r2SCAN+rVV10 gives Pd5BiSe2 (I4/mmm, No. 139) a CIELAB lightness of 79, an a* (CIELAB colour) of -3, a CIELAB yellow-blue coordinate b* of -2 and a chroma (C*ab) of 4.
r²SCAN predicts that YFe4In (F-43m, No. 216) has a CIELAB lightness of 79, an a* (CIELAB colour) of -2, a CIELAB yellow-blue coordinate b* of 7 and a chroma (C*ab) of 7.